Simulation summary

According to LAK, RbRhO2 (space group R-3m) has a formation energy of -1.37 eV/atom.
At the a dielectric-dependent hybrid + spin-orbit coupling level, the junction between β-AlGaO3 and β-AlGa0.75In0.25O3 on β-Al1.5Ga0.5O3(010) shows an electron barrier from the first layer into the second of -0.590 eV, a theoretical first layer's gap of 6.500 eV and a theoretical second layer's gap of 5.974 eV.
At the r²SCAN+U level, the (01-12) facet of calcite-type manganese carbonate (terminated by half a layer of CO, with O beneath, from the bulk band edges) shows a surface ionization energy of 7.05 eV.
According to LAK, YSc2InN4 (space group Pmmm) (remark: doubtful) has a hole mass (harmonic mean over directions) of 0.585 m_e.
According to GGA-PBEsol, Al2Ga2PAs3 (space group Pmm2, No. 25) has a volume of 22.1 Å³/atom.
According to GGA-PBEsol, Sr2BaO3 (space group Immm, No. 71) (remark: doubtful) has a hole mass (harmonic mean over directions) of 0.903 m_e.
According to HSE, the (001) facet of H-type lanthanum disilicate (O-terminated, with O and LaO2 beneath, from the bulk band edges) has a surface electron affinity of 0.09 eV.
At the r²SCAN+rVV10 level, a-AsSbSe (atomic ratio As:Sb:Se = 48:14:38) (remark: a learned potential made the glass; its conductivities tend to be high) shows a Cahill-Pohl minimum thermal conductivity at 300 K of 0.28 W/(m K), a Cahill-Pohl minimum thermal conductivity at high temperature of 0.28 W/(m K), a longitudinal speed of sound of 2.29 km/s and a transverse speed of sound of 1.23 km/s.
According to Boltzmann equation in r²SCAN, with Cs's mass set to 39.1, Cs3CdGaO4 (space group P212121) (temperature: 300, mass of: Cs, mass: 39.1) has a mean lattice thermal conductivity at 300 K by the Boltzmann equation in r2SCAN, with one element's mass changed of 0.86 W/(m K), a lattice thermal conductivity in its best direction at 300 K by the Boltzmann equation in r2SCAN, with one element's mass changed of 1.28 W/(m K), a lattice thermal conductivity in its worst direction at 300 K by the Boltzmann equation in r2SCAN, with one element's mass changed of 0.62 W/(m K), a ratio of the best direction's lattice thermal conductivity to the worst's at 300 K by the Boltzmann equation in r2SCAN, with one element's mass changed of 2.08, a mean lattice thermal conductivity with one isotope of each element at 300 K by the Boltzmann equation in r2SCAN, with one element's mass changed of 0.87 W/(m K) and a mean width of the phonons, as a share of their frequency, at 300 K by the Boltzmann equation in r2SCAN, with one element's mass changed of 5.78 %.
At the r²SCAN+U level, Fe8CoZn3O16 (space group P-4m2, No. 115) (T = 600 K) shows a lattice thermal conductivity (a) of 8.8 W/(m K), a lattice thermal conductivity (b) of 8.8 W/(m K) and a lattice thermal conductivity (c) of 8.9 W/(m K).
At the r²SCAN level, ZnPdY4 (space group F-43m, No. 216) shows a mean Bader basin volume (Y) of 21.2 Å³, a mean Bader basin volume (Pd) of 34.4 Å³ and a mean Bader basin volume (Zn) of 31.8 Å³.
According to HSE, Fe4P5O13 (space group P-1, No. 2) (remark: not the ground state; doubtful: the cells may be in different spin or electronic states, so their differences needn't come from the stated change) has a largest spin moment on one atom of 4.148 μB.
According to r²SCAN+rVV10, C10H18O3 (space group P-1, No. 2) has a theoretical band gap of 5.41 eV.
At the r²SCAN level, InSrO6I (space group P312, No. 149) (lattice fixed to that of RaInO6I) shows a mean distance to the nearest neighbour of 2.032 Å and a mean distance from the Sr site to its 6 nearest neighbours of 2.740 Å.
At the r²SCAN+rVV10 level, Pb5GeCl12 (space group C2/m, No. 12) shows a nearest neighbours (Ge–Cl) of 2.71 Å and a nearest neighbours (Pb–Cl) of 2.88 Å.
According to r²SCAN + spin-orbit coupling, conduction-band electrons in iodyl fluoride (IO2F) (space group P212121, No. 19) has a highest power factor over relaxation time (300 K) of 4.8 ×10¹⁰ W/(m K² s), a highest power factor over relaxation time (600 K) of 13 ×10¹⁰ W/(m K² s) and a highest power factor over relaxation time (900 K) of 23 ×10¹⁰ W/(m K² s).
According to r²SCAN, a film of crystalline HfVN2 on a-HfO2, interfacial oxygen 7 nm⁻² (remark: a learned potential made the glass) has a work function of the parted electrode of 5.332 eV.
At the r²SCAN+U level, ScCoCa3O6 (space group R-3c, No. 167) shows a rms displacement at 298 K (O, c) of 0.068 Å and a rms displacement at 298 K (O, perpendicular to c) of 0.078 Å.
At the r²SCAN level, Sn4PtPdLa2 (space group Amm2, No. 38) shows a states at the Fermi level of 0.42 per eV per atom.
At the r²SCAN with HSE06 band edges level, the point defect W_i in wurtzite-derived WZn3N4 (chemical potential limit: equilibrium with host decomposition phases) shows a formation energy with Fermi level at valence band top (charge 0) of 7.58 eV, a formation energy with Fermi level at valence band top (charge -1) of 10.37 eV and a formation energy with Fermi level at valence band top (charge -2) of 13.97 eV.
According to r²SCAN, GaPd6Hf (space group P4/mmm, No. 123) has an absorption of a small sphere in water (400 to 700 nm) of 9.9 μm²/μm³ and an absorption of a small sphere in water (700 to 1350 nm) of 3.3 μm²/μm³.
According to r²SCAN, CoSnCl5F (space group P1) (remark: doubtful) has a hole mass (harmonic mean over directions) of 4.624 m_e.
At the r²SCAN+rVV10 level, the (100) surface of C24H32CuN4O6 (space group P-1) (ending in H (out of CH3) over H (out of CH2), CH (out of CH2), H, CO, CH2 (out of CH3) and H) shows a surface energy of 0.15 J/m2.
According to r²SCAN, Al2Ir2Ca (space group P4/mbm, No. 127) has a colour CIELAB (L*) of 72, a colour CIELAB (a*) of 4, a colour CIELAB (b*) of 5 and a colour CIELAB (C*) of 6.
According to r²SCAN+rVV10, GaSbS3 (space group Pnma, No. 62) has a formation energy of -0.53 eV/atom.
According to r²SCAN, Ga2Zr (space group Cmmm, No. 65) has a bulk modulus of 109 GPa.
According to r²SCAN, RuSb (space group Pnma, No. 62) has a reflectance (450 nm) of 38 %, a reflectance (550 nm) of 48 %, a reflectance (633 nm) of 47 % and a reflectance (650 nm) of 46 %.
At the PBEsol+SOC level, In2CoAgAu2 (space group P-4m2, No. 115) (remark: not the ground state) shows a theoretical band gap of 0.00 eV.
At the r²SCAN level, the (001) facet of Au2BaO4 (space group I41/a, No. 88) (terminated by half a layer of Au, with 2 O beneath) shows a theoretical gap at face of 0.59 eV.
At the r²SCAN level, AuIr4Lu (space group F-43m, No. 216) shows a theoretical band gap of 0.00 eV.
At the GGA-PBEsol level, tetragonal beta-bismuth oxide (biaxially strained by -1% in the (001) plane) shows a mean electron effective mass of 0.28 m_e.
At the r²SCAN level, HgCsHF6 (space group Cm, No. 8) shows an energy above hull of 0.0 meV/atom, a cohesive energy of 2.68 eV/atom, a density of 5.05 g/cm³ and a formation energy with spin-orbit coupling of -1.720 eV/atom.